First-principles data

| formula | symmetry | functional | result | experiment |
|---|---|---|---|---|
| tantalum metal | Im-3m, No. 229 | Eliashberg theory (on r²SCAN's linear response, with PBEsol's spin-orbit correction) | linear specific heat coefficient γel (r2SCAN, incl. any SOC correction) 5.96 mJ/(mol K²); anisotropic Eliashberg Tc with the r2SCAN functional (incl. SOC correction, if any) 8.9 K; dimensionless e-ph coupling constant 1.02; isotropic Migdal–Eliashberg critical temperature 8.6 K; r2SCAN Fermi-surface spread of the superconducting gap Δk, including any spin-orbit correction 27 %; clean-limit λL (r2SCAN, SOC-corrected where applicable) 32 nm | Sommerfeld coefficient 5.9 mJ/(mol K²) (normal state, low-temperature heat capacity), electron–phonon coupling constant 0.65 (by McMillan's formula, from Tc and Debye temperature, mu* = 0.13), superconducting temperature 4.48 K (zero field) |
| hcp aluminium | P6₃/mmc, No. 194 | r²SCAN with the coupling to phonons | linear specific heat coefficient γel (r2SCAN, incl. any SOC correction) 1.31 mJ/(mol K²) | Al (face-centered cubic, Fm-3m): Sommerfeld coefficient 1.35 mJ/(mol K²) |